First-principles data

At the first-order quasi-harmonic phonons in HSE06 (with r²SCAN's k-mesh correction) level, Zn<sub>3</sub>BeSi<sub>2</sub>O<sub>8</sub> (C2) shows a volume at 300 K with vibrations by HSE06 of 10.62 Å³ per atom and a share of the positive part of the expansion at 300 K that modes with a negative Grüneisen parameter cancel, by HSE06 of 14 %.

At the first-order quasi-harmonic phonons in HSE06 (with r²SCAN's k-mesh correction) level, Ti3AlC2 (P63/mmc) shows a volume at 300 K with vibrations by HSE06 of 12.62 Å³ per atom and a share of the positive part of the expansion at 300 K that modes with a negative Grüneisen parameter cancel, by HSE06 of 0.00 %.